DFT results

- La₂MgPtSe₅ (P2₁/c, No. 14): r²SCAN+rVV10 volume of the unit cell (36 atoms) 914.0 Å³, volume per atom 25.39 Å³
- CuCo₂Al₃ (P4/mmm, No. 123): r2SCAN volume of the unit cell 70.70 Å³, number of formula units Z 1, volume per atom 11.78 Å³
- LaSeH (P6̄m2, No. 187): WC volume of the unit cell (3 atoms) 57.53 Å³, volume per atom 19.18 Å³
- AuAgIn₃Sn (Pmm2, No. 25): r²SCAN+SOC volume of the unit cell 144.5 Å³, number of atoms in the cell 6
- NiTiS2 (P3m1): LDA volume of the unit cell (Z = 1) 58.44 Å³
- RbInO₂ (R3̄m, No. 166): HSE06 volume of the unit cell (hexagonal axes, Z = 3) 185.8 Å³, volume per atom 15.48 Å³
- Ti6Al2C5 (R-3m): r2SCAN volume of the unit cell (hexagonal axes, 39 atoms) 465.3 Å³
- Zr₂AlSi₂ (P4/mbm, No. 127): r2SCAN volume of the unit cell (10 atoms) 171.9 Å³
- Ru₂Si₃ (Pbcn, No. 60): r²SCAN0 volume of the unit cell 534.8 Å³, number of formula units Z 8
- B2 CoFe: PBEsol volume of the unit cell (2 atoms) 21.93 Å³
- Ge₃Pb₄C₃ (R3m, No. 160): PBEsol volume of the unit cell (hexagonal axes) 630.9 Å³, number of formula units Z 3
- TiRh2Zn (P4/mmm): r2SCAN volume of the unit cell 55.20 Å³, number of atoms in the cell 4